First-principles data

tetragonal AlMn2Ge [I4mm], constrained to the Mn2GaGe lattice by PBEsol -> lowest ω_opt(Γ) (< 0 if imaginary) 114.6 cm⁻¹
trigonal In2Al2AsBi3 [P3m1] by PBEsol+SOC -> lowest ω_opt(Γ) (< 0 if imaginary) 20.67 cm⁻¹
trigonal Ba3P2O2Se6 [P-3m1], biaxial ε∥ = -1.5%, (0001) plane by PBEsol -> lowest ω_opt(Γ) (< 0 if imaginary) -31.61 cm⁻¹
Sc2In2AlN5 [R-3m] by PBEsol -> lowest ω_opt(Γ) (< 0 if imaginary) 94.43 cm⁻¹, average high-frequency dielectric constant 8.898, average κL at 300 K 8.179 W m-1 K-1, lattice thermal conductivity κ⊥ (normal to c) at 300 K 9.169 W m-1 K-1, lattice thermal conductivity in the c direction at 300 K 6.199 W m-1 K-1, isotopically pure lattice thermal conductivity κ_pure at 300 K, averaged over x, y and z 8.185 W m-1 K-1
orthorhombic CaB2S4 [Cccm] by r2SCAN -> lowest ω_opt(Γ) (< 0 if imaginary) 87.87 cm⁻¹, average high-frequency dielectric constant 4.979, direction-averaged n(0) 2.231
tetragonal AlNiSc2 [P4/mmm] by r2SCAN -> lowest ω_opt(Γ) (< 0 if imaginary) 114.8 cm⁻¹
Y2Sc3N5 [C2/m] by r2SCAN -> lowest ω_opt(Γ) (< 0 if imaginary) 131.4 cm⁻¹
tetragonal CoLuPO [P4/nmm] by PBEsol -> lowest ω_opt(Γ) (< 0 if imaginary) 71.29 cm⁻¹
cubic Ir7Ti [Fm-3m], biaxial ε∥ = -2%, (001) plane by PBEsol -> lowest ω_opt(Γ) (< 0 if imaginary) 102.3 cm⁻¹
stannite Cu2ZnGeSe4 [I-42m] by PBEsol -> lowest ω_opt(Γ) (< 0 if imaginary) 59.31 cm⁻¹
tetragonal Al8Ag2RhTi [P422] by PBEsol -> lowest ω_opt(Γ) (< 0 if imaginary) -33.53 cm⁻¹
tetragonal Cu2AuSbS4 [I-42m] by HSEsol -> lowest ω_opt(Γ) (< 0 if imaginary) 17.00 cm⁻¹
Mg2GeO4 [Fd-3m], +3% uniaxial strain along [001] by BLYP -> lowest ω_opt(Γ) (< 0 if imaginary) 178.9 cm⁻¹
cubic NbInSr2O6 [Fm-3m] by r2SCAN -> lowest ω_opt(Γ) (< 0 if imaginary) -168.8 cm⁻¹, average high-frequency dielectric constant 4.242, direction-averaged n(0) 2.060, Δn (ne − no) 0.000
delafossite CuYO2 [R-3m], -2% strain applied along the [11-20] axis by PBEsol -> lowest ω_opt(Γ) (< 0 if imaginary) 123.3 cm⁻¹, average high-frequency dielectric constant 5.087, direction-averaged n(0) 2.255
TiTa2Si6 [C222] by PET-MAD-S 1.6 (machine-learned potential) -> lowest ω_opt(Γ) (< 0 if imaginary) 127.4 cm⁻¹
Nb3Cu [Cmmm] by PBEsol -> lowest ω_opt(Γ) (< 0 if imaginary) 89.47 cm⁻¹, electron-phonon coupling parameter 0.608, electron mean free path at 300 K 4.962 nm
Sc4TiO8 [C2/m], +0.75% biaxial strain in the (010) plane by PBEsol -> lowest ω_opt(Γ) (< 0 if imaginary) -186.5 cm⁻¹, average high-frequency dielectric constant 4.845, direction-averaged n(0) 2.201
cubic RuMoNbTi [F-43m] by PBEsol -> lowest ω_opt(Γ) (< 0 if imaginary) 201.4 cm⁻¹
tetragonal KCsSe [P42/mmc], constrained to the CsRbSe lattice by PET-OMat-S (machine-learned potential) -> lowest ω_opt(Γ) (< 0 if imaginary) 30.99 cm⁻¹
WIr2Ni [I4/mmm] by SevenNet-0 (machine-learned potential) -> lowest ω_opt(Γ) (< 0 if imaginary) 107.7 cm⁻¹
cubic RuLuNaH6 [F-43m] by SevenNet-l3i5+D3(BJ) (machine-learned potential) -> lowest ω_opt(Γ) (< 0 if imaginary) 98.65 cm⁻¹
tetragonal ZnCdMg2O4 [I-42m], biaxial ε∥ = +1.6%, (001) plane by PBEsol -> lowest ω_opt(Γ) (< 0 if imaginary) 121.8 cm⁻¹, average high-frequency dielectric constant 4.221, direction-averaged n(0) 2.054
TiZrMo4 [F-43m] by PBEsol -> lowest ω_opt(Γ) (< 0 if imaginary) 168.4 cm⁻¹